DFT results

With r2SCAN, we obtain for orthorhombic BCW3 [Cmcm, No. 63] a Fermi-level density of states g(EF) in the presence of SOC of 0.38 per eV per atom and an E_coh (SOC) of 7.44 eV per atom.

Calculations on RhPt12Zn3 [P4/mmm] with r2SCAN yield a Fermi-level density of states g(EF) in the presence of SOC of 0.88 per eV per atom and an E_coh (SOC) of 4.73 eV per atom.

With r2SCAN, we obtain for rhombohedral CuIrPt2 [R-3m, No. 166] a Fermi-level density of states g(EF) in the presence of SOC of 0.94 per eV per atom and an E_coh (SOC) of 5.16 eV per atom.

With r2SCAN, we obtain for TaNb4Mo5 [P4/mmm] a Fermi-level density of states g(EF) in the presence of SOC of 0.57 per eV per atom.